SevenNet-l3i5 (machine-learned potential) run on rhombohedral RuBiO3 (No. 161) finished: cell volume (hexagonal axes, Z = 6) = 384.2 Å³, volume per atom = 12.81 Å³
DFT-PBEsol run on stannite Cu2MnSnSe4 (I-42m) finished: volume of the conventional unit cell = 365.6 Å³, number of formula units Z = 2
DFT-r2SCAN run on Y2AlN3 (Immm) finished: conventional cell volume = 152.8 Å³, number of formula units Z = 2, volume per atom = 12.73 Å³
DFT-r2SCAN run on UFeGa (P-62m) finished: unit cell volume (9 atoms) = 154.8 Å³